DFT results

Compound; Symmetry; Functional; Result
Hf3Zr3N8; R-3m; DFT-PBEsol; "volume of the unit cell (hexagonal axes) 552.8 Å³; number of atoms in the cell 42"
cubic CuMgPdSn; F-43m; DFT (LDA); "unit cell volume 248.8 Å³; number of atoms in the cell 16; volume per atom 15.55 Å³"